Simulation summary

Mn<sub>2</sub>GeTe<sub>4</sub> olivine by r2SCAN+rVV10 => formation energy relative to the convex hull 36 meV per atom, crystal binding energy relative to isolated atoms 3.32 eV per atom, total DOS at the Fermi energy 0.11 per eV per atom, bare Sommerfeld coefficient 1.75 mJ/(mol K²), mass per unit volume 5.73 g/cm3, formation energy per atom including spin-orbit coupling -0.316 eV per atom
La<sub>2</sub>Pt<sub>4</sub>AgP<sub>3</sub> in P-4m2, #115 by r²SCAN => formation energy relative to the convex hull 182 meV per atom, crystal binding energy relative to isolated atoms 5.32 eV per atom, total DOS at the Fermi energy 0.50 per eV per atom, bare Sommerfeld coefficient 11.8 mJ/(mol K²), mass per unit volume 11.18 g/cm3, formation energy per atom including spin-orbit coupling -0.942 eV per atom
Sc<sub>12</sub>IrIn<sub>3</sub> in P4/mmm, #123 by r²SCAN => formation energy relative to the convex hull 77 meV per atom, crystal binding energy relative to isolated atoms 4.30 eV per atom, total DOS at the Fermi energy 0.78 per eV per atom, bare Sommerfeld coefficient 29.4 mJ/(mol K²), mass per unit volume 5.01 g/cm3, formation energy per atom including spin-orbit coupling -0.386 eV per atom
erniggliite (Tl<sub>2</sub>SnAs<sub>2</sub>S<sub>6</sub>) by r2SCAN+rVV10 => lattice vibrational entropy at 50 K 88 J/(mol K), lattice vibrational entropy at 100 K 185 J/(mol K), lattice vibrational entropy at 200 K 327 J/(mol K), lattice vibrational entropy at 298 K 425 J/(mol K), lattice vibrational entropy at 600 K 608 J/(mol K), lattice vibrational entropy at 1000 K 747 J/(mol K)